Computed values

MACE-MPA-0+D3(BJ) (machine-learned potential) run on ZrNI [P4/nmm] finished: volume = 22 Å³/atom